With r2SCAN+rVV10, we obtain for LuSBr [Pmmn] (at 600 K) a κL along a in a single 100 nm grain of 2.3 W/mK, a single-grain lattice thermal conductivity κl (b axis, 100 nm grain) of 2.1 W/mK and a lattice contribution to the thermal conductivity along c within one grain of size 100 nm of 0.28 W/mK.
Calculations on trigonal NiPt3Ag2 [No. 164] with DFT (r2SCAN) yield a Ni 3d electron count per atom (filled states) of 8.6, a mean energy of the filled nickel 3d states measured from the Fermi level of -2.48 eV, a Pt 5d electron count per atom (filled states) of 9.1, a mean energy of the filled platinum 5d states measured from the Fermi level of -3.27 eV, an Ag 4d electron count per atom (filled states) of 9.8 and a mean energy of the filled silver 4d states measured from the Fermi level of -4.72 eV.
Calculations on trigonal palladium ditelluride (PdTe2) [No. 164] with r2SCAN+rVV10 yield a σ_abs/V for a small spherical nanoparticle in water at λ = 400–700 nm of 14 μm²/μm³ and a σ_abs/V for a small spherical nanoparticle in water at λ = 700–1350 nm of 2.9 μm²/μm³.
With DFT (r2SCAN), we obtain for tetragonal MoMnRh14 [No. 123] a mean Bader atomic volume of molybdenum of 12.3 Å³, a mean Bader atomic volume of manganese of 9.8 Å³ and a mean Bader atomic volume of rhodium of 14.2 Å³.
Calculations on hedyphane (Ca2Pb3(AsO4)3Cl) with r2SCAN shifted to the HSE06 gap yield a refractive index in the long-wavelength limit of 1.96, an optical dielectric constant of 3.85, an index of refraction at 589 nm of 2.01, an optical anisotropy Δn in the long-wavelength limit of 0.014, a Δn(589 nm) of 0.016 and an Abbe's number of 30. Experimentally, Ca2Pb3(AsO4)3Cl (P63/m) has a refractive index of 2.03 (hedyphane, single crystal, at 589 nm, in the basal plane, natural Sr-bearing sample) and a size of the birefringence of 0.01 (hedyphane, single crystal, at 589 nm).
Calculations on trigonal In2ZrBr6 [No. 164] with rVV10 yield a mean atomic volume of 32.2 Å3/atom.
With DFT (r2SCAN), we obtain for hexagonal TaBeB [No. 187] a formation energy per atom of -0.73 eV atom⁻¹.
Calculations on orthorhombic VI2Br [No. 38] with r2SCAN+U+rVV10 shifted to the HSE06 gap yield a refractive index in the long-wavelength limit of 2.29, an optical dielectric constant of 5.27, an index of refraction at 589 nm of 2.59, an optical anisotropy Δn in the long-wavelength limit of 0.118, a Δn(589 nm) of 1.160 and an E_onset (direct absorption, α = 1/μm) of 1.83 eV.
Calculations on monoclinic AgCoTeO6 [No. 9] with r2SCAN+U yield an electron effective mass of 2.50 m0.
With TM, we obtain for BaPbSrCaTe4 [P2/m] a formation energy per atom of -1.40 eV atom⁻¹.
With r2SCAN + spin-orbit coupling, we obtain for monoclinic Fe2Ni2Ir [No. 12] a MAE density of 10.1 MJ/m³, an E_MCA of 0.95 meV per magnetic atom, a magnetocrystalline anisotropy field μ₀H_A of 16 T, a κ (magnetic hardness) of 2.23, a theoretical limit of the magnetic energy product (BH)_max of 507 kJ/m³ and a magnetization due to electron spin of 1.60 T.
Calculations on monoclinic SrSF [No. 12] with DFT (r2SCAN) yield an electron DOS effective mass of 5.6 m0, a CB effective density of states at 300 K of 3.3e+20 cm^-3, an E_CB2 − E_CB1 of 1.74 eV, a hole eff. mass of 3.1 m0, a hole density-of-states effective mass of 5.1 m0 and an effective density of states for holes at T = 300 K of 2.9e+20 cm^-3.
Calculations on tetragonal Ta2Ru5SnB2 [No. 127] with DFT (r2SCAN) yield a Drude plasma frequency of 2.97 eV, an RMS Fermi velocity of 3.91 ×10⁵ m/s, a product of electrical resistivity ρ and carrier mean free path λ of 23.7 ×10⁻¹⁶ Ω m², a lowest Drude plasma frequency of 1.43 eV, a highest plasma frequency ωp in any direction of 4.73 eV and a product of bulk resistivity and mean free path (ρ0λ) along the optimal axis of 10.1 ×10⁻¹⁶ Ω m².
With r2SCAN+U+rVV10, we obtain for rhombohedral K2TlCrI6 [No. 148] a valence-band separation Ev1 − Ev2 within the VBM spin channel of 0.00 eV.
With DFT (r2SCAN), we obtain for orthorhombic LiSc(CN2)2 [No. 60] a mean atomic volume of 11.5 Å3/atom.
Calculations on hexagonal NbCo3B2 [No. 191] with DFT (r2SCAN) yield an absorptive part of the interband relative permittivity at 3 eV of 15 and an absorptive part of the interband relative permittivity at 5 eV of 11.